1. Zr2TiS3H3I3 (No. 8): r2SCAN+D3(BJ) mean I-site bond distance (CN = 6) 2.905 angstrom